Calculated properties

r2SCAN shifted to the HSE06 gap run on layered perovskite BaLa₂In₂O₇ finished: ordinary refractive index at 589 nm = 2.06, refractive index at 589 nm for light polarized along c = 2.07
r2SCAN+rVV10 shifted to the HSE06 gap run on Fr₂K₅O₂Br₃ (#139) finished: ordinary refractive index at 589 nm = 1.73, refractive index at 589 nm for light polarized along c = 1.91
r2SCAN+U shifted to the HSE06 gap run on AgNi₂GaF₈ (#65) finished: refractive index na at 589 nm = 1.56, refractive index nb at 589 nm = 1.57, refractive index at 589 nm for light polarized along c = 1.59
r2SCAN+rVV10 shifted to the HSE06 gap run on Tl₂BaO₂ (#166) finished: ordinary refractive index at 589 nm = 2.79, refractive index at 589 nm for light polarized along c = 2.87
r2SCAN shifted to the HSE06 gap run on Li3Pm2SmS6 (C2/m) finished: refractive index at 589 nm normal to the ab plane = 2.40, refractive index na at 589 nm = 2.52, refractive index nb at 589 nm = 2.52
r2SCAN shifted to the HSE06 gap run on RbAg(NO₃)₂ (#14) finished: principal refractive index at 589 nm (axis inclined 32° to c) = 1.54, refractive index nb at 589 nm = 1.77, refractive index for 589 nm light polarised at an angle of 38° to the a-axis = 1.78
r2SCAN+rVV10 shifted to the HSE06 gap run on CaBi2S4 (Cmcm) finished: refractive index na at 589 nm = 4.22, refractive index nb at 589 nm = 3.86, refractive index at 589 nm for light polarized along c = 3.64
r2SCAN shifted to the HSE06 gap run on potassium pentavanadate (#157) finished: ordinary refractive index at 589 nm = 2.19, refractive index at 589 nm for light polarized along c = 2.03
r2SCAN+rVV10 shifted to the HSE06 gap run on Cs₂TlAs (#38) finished: refractive index na at 589 nm = 3.33, refractive index nb at 589 nm = 2.44, refractive index at 589 nm for light polarized along c = 3.02
r2SCAN shifted to the HSE06 gap+SOC run on LiBiP2O7 (P21) finished: principal refractive index at 589 nm (axis inclined 32° to c) = 1.78, refractive index for 589 nm light polarised at an angle of 11° to the a-axis = 1.82, refractive index nb at 589 nm = 1.83
r2SCAN shifted to the HSE06 gap+SOC run on Ba₃Pb₂(BO₃)₃Cl (#20) finished: refractive index na at 589 nm = 1.96, refractive index nb at 589 nm = 1.96, refractive index at 589 nm for light polarized along c = 1.95
r2SCAN+rVV10 shifted to the HSE06 gap run on Cs₃Ce₂ScS₆ (#12) finished: refractive index at 589 nm normal to the ab plane = 2.06, refractive index na at 589 nm = 2.14, refractive index nb at 589 nm = 2.14
r2SCAN shifted to the HSE06 gap run on Zn₂Te₃O₈ (#15) finished: refractive index for 589 nm light polarised at an angle of 37° to the a-axis = 2.00, refractive index nb at 589 nm = 2.03, principal refractive index at 589 nm (axis inclined 27° to c) = 2.16
r2SCAN shifted to the HSE06 gap run on Tb2Cu(SO4)2(OH)4 (P21/c) finished: refractive index for 589 nm light polarised at an angle of 34° to the a-axis = 1.67, refractive index nb at 589 nm = 1.69, principal refractive index at 589 nm (axis inclined 26° to c) = 1.70
r2SCAN+U shifted to the HSE06 gap run on LuFe₂O₄ (#6) finished: refractive index na at 589 nm = 1.53, principal refractive index at 589 nm (axis nearly normal to the ab plane) = 2.26, refractive index n at 5° from [010] (λ = 589 nm) = 2.46
r2SCAN shifted to the HSE06 gap run on YCrPaO6 (P312) finished: ordinary refractive index at 589 nm = 3.75, refractive index at 589 nm for light polarized along c = 2.55
r2SCAN shifted to the HSE06 gap run on CsPdCr2O8 (P-3) finished: ordinary refractive index at 589 nm = 2.90, refractive index at 589 nm for light polarized along c = 2.31
r2SCAN shifted to the HSE06 gap run on Rb₂PuF₆ (#164) finished: ordinary refractive index at 589 nm = 1.52, refractive index at 589 nm for light polarized along c = 1.48
r2SCAN+U shifted to the HSE06 gap run on V2O3 (Pbca) finished: refractive index na at 589 nm = 3.09, refractive index nb at 589 nm = 2.99, refractive index at 589 nm for light polarized along c = 2.73
r2SCAN+rVV10 shifted to the HSE06 gap run on HgCdBr4 (P-4m2) finished: ordinary refractive index at 589 nm = 2.09, refractive index at 589 nm for light polarized along c = 2.12
r2SCAN+rVV10 shifted to the HSE06 gap run on K₂CuBr₂Cl₂ (#65) finished: refractive index na at 589 nm = 2.05, refractive index nb at 589 nm = 1.99, refractive index at 589 nm for light polarized along c = 1.61
r2SCAN shifted to the HSE06 gap run on Cs₃NaZn₂F₈ (#164) finished: ordinary refractive index at 589 nm = 1.47, refractive index at 589 nm for light polarized along c = 1.48
r2SCAN+U shifted to the HSE06 gap run on Li2VOF4 (Cc) finished: principal refractive index at 589 nm (axis nearly normal to the ab plane) = 1.52, refractive index nb at 589 nm = 1.53, refractive index for 589 nm light polarised at an angle of 4° to the a-axis = 1.85
r2SCAN shifted to the HSE06 gap run on gallium niobate (#12) finished: refractive index for 589 nm light polarised at an angle of 18° to the a-axis = 2.02, refractive index nb at 589 nm = 2.05, principal refractive index at 589 nm (axis inclined 35° to c) = 2.10